First-principles data

derived from the RPA on formation and cohesion (on r2SCAN's orbitals) run on trigonal TaVC (P3m1, no. 156) finished: gravimetric heat of formation (RPA, exothermic positive) = 0.660 kJ/g